## rhombohedral ordered GeTe$_{0.25}$Se$_{0.75}$ (R3m, rhombohedral)
PET-MAD-S 1.6 (machine-learned potential) results
conventional cell volume (hexagonal axes): 608.0 Å³
number of atoms in the cell: 24

## hcp Re (P63/mmc)
MS2 results
unit cell volume: 28.92 Å³
number of atoms in the cell: 2
volume per atom: 14.46 Å³

## rhombohedral Au$_4$SnSb (R3, rhombohedral)
r²SCAN results
unit cell volume (hexagonal axes): 375.0 Å³
number of formula units Z: 3

## rhombohedral ordered CdS$_{0.2}$Se$_{0.4}$Te$_{0.4}$ (R3m, rhombohedral)
optB88-vdW results
volume of the unit cell (hexagonal axes, 30 atoms): 949.4 Å³